First-principles data

crystal	symmetry	theory	remark	result
zircon-type NdCrO₄	-	PBE0	4f moments left out	total spin moment per formula unit 0.00 μB
Ti₃In	Fm3̄m, cubic	AM05	-	total magnetic moment 1.42 μB per formula unit
Zn₁₆PO₁₅	Cm, monoclinic	B3LYP	-	magnetic moment 0.00 μB per formula unit
Li₂YPd₂As₂	R3̄m, rhombohedral	DFT (r2SCAN)	-	total spin moment 0.00 μB/formula unit
CsVF3	P63/mmc	r²SCAN+U	-	total magnetic moment 0.00 μB/formula unit
CaCo₅O₁₀	P1, triclinic	r²SCAN+U	-	magnetic moment 2.00 μB/formula unit
SrCoMn3O8	R-3m	PBE+U	another spin order may be lower	total spin moment per formula unit 12.00 μB
double perovskite Ba₂MnWO₆	-	r²SCAN+U	-	net magnetic moment 0.00 μB per formula unit
CoPd₅	Cmmm, orthorhombic	hybrid DFT (HSE06)	-	total magnetic moment per formula unit 4.06 μB
Mg11Mn7Fe2GaRhSnGe7O40	R3m	r²SCAN+U	the magnetic order is undecided	magnetic moment 15.00 μB/formula unit
Sr₃(BO₃)As	P6₃/mmc, hexagonal	DFT (r2SCAN)	-	total spin moment per formula unit 0.00 μB
Ag2CrS2F	P-3m1	DFT (r2SCAN)	-	magnetic moment per formula unit 0.00 μB